Computed values

DFT (r2SCAN) gives LaNi2Ge (P63/mmc) a bulk modulus of 104 GPa.
r2SCAN+rVV10 gives KTlPbO2 (C2/m) a bulk modulus of 37 GPa.
In the lab, LaTe (Fm-3m) shows a bulk modulus of 60.6 GPa. DFT-PBEsol gives NaCl-type lanthanum monotelluride a bulk modulus of 62 GPa.
DFT (r2SCAN) predicts that delafossite copper tantalum nitride (R-3m) has a bulk modulus of 220 GPa.
DFT-PBEsol predicts that ScInN2 (P-4m2) (-1% biaxial strain in the (001) plane) has a bulk modulus of 145 GPa.
DFT-PBEsol predicts that zircon-type ScPO4 (I41/amd) has a bulk modulus of 167 GPa.
DFT-PBE gives Ni3Ga7 (Im-3m) a bulk modulus of 101 GPa.
DFT (r2SCAN) gives Ti4CrBeTe2 (I4/mcm) a bulk modulus of 108 GPa.